Simulation summary

When a-SiO2/(Cs,Sm)O_x/a-HfO2 (Cs:Sm = 75:25 in the interlayer) is calculated with r²SCAN (remark: a learned potential made the glass), the thickness gain is 3.65 Å and the energy per cation relative to the crystalline oxide is -1.32 eV.